| formula | space group | theory | volume [Å³ per atom] |
|---|---|---|---|
| orthorhombic Rb3AlSb2 | Ibam | r2SCAN+rVV10 | 40.3 |